Calculated properties

At the PET-OMat-S (machine-learned potential) level, Hf4ZrMn5 (space group P4/mmm) shows an elastic constant C44 of 41.00 GPa, a Poisson's ratio (Hill average) of 0.332, a longitudinal speed of sound in a polycrystal of 4.222 km/s, a transverse speed of sound in a polycrystal of 2.119 km/s and an elastic Debye temperature of 280.8 K. At the SevenNet-l3i5 (machine-learned potential) level, Co₄IrNiAl₆ (space group P4mm) shows an elastic constant C44 of 97.77 GPa, a Poisson's ratio (Hill average) of 0.310, a longitudinal speed of sound in a polycrystal of 6.015 km/s, a transverse speed of sound in a polycrystal of 3.155 km/s and an elastic Debye temperature of 458.4 K. At the PET-OMat-S+D3(BJ) (machine-learned potential) level, KHgInBr6 (space group P312) shows an elastic constant C44 of 5.76 GPa, a Poisson's ratio (Hill average) of 0.382, a longitudinal speed of sound in a polycrystal of 2.225 km/s, a transverse speed of sound in a polycrystal of 0.973 km/s and an elastic Debye temperature of 100.9 K. According to BEEF-vdW, ScAu₂Ga (space group Fm-3m) has an elastic constant C44 of 31.88 GPa and a Poisson's ratio (Hill average) of 0.426.